{"formula": "monoclinic As₂CsInZn", "sg": "C2/m, no. 12", "xc": "r2SCAN+rVV10", "average Bader charge of Cs [e]": 0.75, "average Bader charge of Zn [e]": 0.54, "average Bader charge of In [e]": 0.75, "average Bader charge of As [e]": -1.02}
{"formula": "monoclinic Cl₆CoCsPu", "sg": "C2, no. 5", "xc": "r2SCAN+U", "VBM offset between the two spin channels [eV]": 1.44, "spin splitting between the conduction band edges [eV]": 1.69}